Simulation summary

[DFT (r2SCAN)] Sc3Ni4Al2 [C2/m]: energy above hull = 60 meV/atom, cohesive energy = 4.76 eV/atom, states at Fermi level = 0.61 per eV per atom, unenhanced Sommerfeld coefficient = 12.87 mJ/(mol K²), density = 5.04 g/cm³